First-principles data

compound, symmetry, method, ΔHf [eV atom⁻¹]
ordered CsSn2.5Si1.5B8N8F12, P1, DFT-HSE06, -2.10